Simulation summary

Formula, Space group, Theory, Remark, E_f [eV per atom], experiment
Th3N4, R-3m, PBE, -, -1.58, formation enthalpy -309 kcal/mol (298 K)
Zr3Hf, Pm-3m, PET-OMAD-S (machine-learned potential), -, 0.04, -
FeThO3F2, C2/c, r2SCAN, -, -2.97, -
Ag3VIrO5, P1, PBE+U, -, -1.11, -
SbSiTe3, R-3, optB86b-vdW, -, -0.10, -
Ca4TiSn3O12, R3, HSE06, -, -2.52, -
Ta2OsB2, P4/mbm, PBE, -, -0.64, -
Y3FeCrN5, Imm2, r2SCAN, -, -1.28, -
RaCdTlH, P4/nmm, rev-vdW-DF2, -, -0.29, -
Mn2ScOsO6, R3, r2SCAN+U, -, -2.25, -
Zr2TiMoSb2, P-4m2, r2SCAN, -, -0.60, -
molybdenum trichloride (MoCl3), Pmmn, PBE, -, -0.95, "MoCl3 (α, C2/m): formation enthalpy -403.3 kJ/mol (298.15 K)"
Tl2BaTe2O8, R-3m, PBE, -, -1.22, -
BaCdSb2, I4/mmm, r2SCAN+rVV10, -, -0.76, -
CoBe3Al2, R3m, r2SCAN, -, -0.09, -
MgAuGa, P4/nmm, r2SCAN, -, -0.36, -
Cs2CrSnCl6, C2/c, r2SCAN+U+rVV10, -, -1.72, -
ThMn2SiC, Cmcm, r2SCAN, -, -0.52, -
Ac2PtTl4In4, P4/mmm, r2SCAN, -, -0.47, -
Ra2AcNbO6, C2/m, PBEsol, -, -2.98, -
Sr4S3O, Pm-3m, PBEsol, -, -2.20, -
PtAlCu2, I-4m2, PBEsol, -, -0.49, -
TiIn2, P4/mmm, PBEsol, -, -0.08, -
BaSrPb, Pnma, HSE06, -, -0.69, -
L12 Zr3Al, -, PET-OMAD-S (machine-learned potential), -, -0.32, -
KCuS, Pnma, r2SCAN, -, -0.87, -
Y2H4Te, P-3m1, r2SCANh, -, -0.83, -
PtPdSi, I-4m2, rSCAN, -, -0.69, -
LiYTe2, P3m1, PBE, -, -1.31, -
Mg4P2Po, Fd-3m, r2SCANh, -, -0.83, -
NaTiTaS4, P2/m, r2SCAN, -, -1.42, -
LaLiGe, P63mc, PBE, doubtful: it includes the strain energy of another functional's geometry, -0.67, -